Calculated properties

r2SCAN+rVV10 predicts that ThNi2(0001) (P6/mmm) on top of V2O5(001) (P21/m) (remark: this method failed a lab check: work of separation) has a W_sep of 5.40 J/m^2.
r2SCAN+rVV10 predicts that InSe(0001) (R3m) on top of Bi2Te3(0001) (R-3m) has a W_sep of 0.22 J/m^2, a shortest film–substrate distance of 3.57 Å and an interface dipole (ID) of 0.01 eV.